DFT results

Crystal & Symmetry & Case & Functional & Remark & Result \\
\hline
ZrGeO4 & I41/a & interstitial O & HSE06 & further charges may be stable & charge-state transition level (2+/0) referenced to the VBM 0.97 eV; charge-state transition level (2+/0) under the CBM 4.80 eV; charge-state transition level (0/2-) referenced to the VBM 2.95 eV; charge-state transition level (0/2-) under the CBM 2.83 eV \\
orthorhombic Y3Pd5 & Cmcm, #63 & (1 1 3) surface & r2SCAN & - & electron work function 3.51 eV \\
orthorhombic Ba4Ni21Ga11 & Pmm2, #25 & - & r2SCAN & - & E_form -0.26 eV/atom \\
hexagonal Sc6Sn2As & P-62m, #189 & - & r2SCAN & - & imaginary dielectric function ε_2 (interband only) at 0.5 eV 42; imaginary dielectric function ε_2 (interband only) at 0.75 eV 25; imaginary dielectric function ε_2 (interband only) at 1 eV 17; imaginary dielectric function ε_2 (interband only) at 1.25 eV 20; imaginary dielectric function ε_2 (interband only) at 1.5 eV 20; imaginary dielectric function ε_2 (interband only) at 2 eV 16 \\
tetragonal FeCoRh2 & P4/mmm, #123 & - & r2SCAN & - & imaginary dielectric function ε_2 (interband only) at 3 eV 22; imaginary dielectric function ε_2 (interband only) at 5 eV 5.7 \\
tetragonal NiGe3P4 & I-42m, #121 & - & r2SCAN & - & mean on-site force constant Φ_ii of Ni 190 N/m; mean on-site force constant Φ_ii of Ge 194 N/m; mean on-site force constant Φ_ii of P 204 N/m \\
monoclinic Sc5SiSe5 & C2/m, #12 & - & r2SCAN & - & spectral extent of optical hyperbolicity 0.00 eV; mean imaginary dielectric constant ε₂ due to interband transitions at wavelengths of 800 to 2500 nm 3.8 \\
tetragonal ZrPtPd2 & P4/mmm, #123 & - & r2SCAN & - & unit-cell edge length a 3.986 Å; c-axis length 4.046 Å; density 12.90 g/cm^3; average nearest-neighbor distance 2.818 Å; Zr–neighbour distance averaged over the 12 closest atoms 2.833 Å \\
SrRuSbO6 & P312 & - & r2SCAN & - & Pugh's ratio B/G 2.20; speed of longitudinal sound waves 5.61 km/s; sound velocity v_T (shear mode) 2.99 km/s; average sound speed v_avg 3.34 km/s; Debye temperature 410 K; minimal lattice thermal conductivity (k_min) 1.1 W/(m K) \\
monoclinic AgV2O6H & C2/c, #15 & - & r2SCAN & - & number of 1s electrons per hydrogen atom in filled states 0.3; band center ε_1s − E_VBM of occupied H states -7.45 eV \\
AlGaN2(0001) with a LaPt5 overlayer & - & - & r2SCAN & - & interface energy per unit area 1.04 J/m^2 \\
orthorhombic Mg2Ag5In2 & Amm2, #38 & - & r2SCAN & - & unscreened intraband plasma energy 6.39 eV; minimum unscreened plasma energy over polarizations 5.42 eV; energy of the lowest-lying plasmon 9.77 eV; plasmonic quality factor −ε_1/ε_2 at 633 nm 0.57; solar absorptance at zero transmittance 29 %; daylight transmission at 10 nm thickness 14 % \\
triclinic TaTiW8 & P-1, #2 & - & r²SCAN+SOC & - & E_form -0.06 eV/atom \\
AlB2-type ScB2 & - & - & r2SCAN & - & magnetic moment 0.00 μB/atom \\
Ca3Rh2Si2 & Pbcm & - & r2SCAN & - & E_form -0.81 eV/atom \\
orthorhombic La3RhO7 & Cmcm, #63 & - & r²SCAN shifted to the HSE06 gap & - & n_∞ 2.67; electronic contribution to the dielectric constant 7.16; optical constant n at 589 nm 3.01; static electronic birefringence 0.127; birefringence at a wavelength of 589 nm 0.192; optical absorption edge at 1 μm⁻¹ (direct transitions only) 1.25 eV \\